* PaSn2Ge in P4/mmm: r2SCAN mass per unit volume 9.76 g/cm3, signed distance to the hull of all other phases (positive above) 25 meV per atom, cohesive energy (E_coh) 4.49 eV/atom, N(EF) 0.78 per eV per atom